{"formula": "BiSF", "sg": "Pnma", "case": "sheet, 3 layers", "xc": "r2SCAN+D3(BJ)", "surface ionization potential (IP) [eV]": 6.26}
{"formula": "CuGaTeSe", "sg": "I212121", "case": "(011) surface, ending in Cu over Te, from the bulk band edges", "xc": "r2SCAN+rVV10", "surface ionization potential (IP) [eV]": 4.85}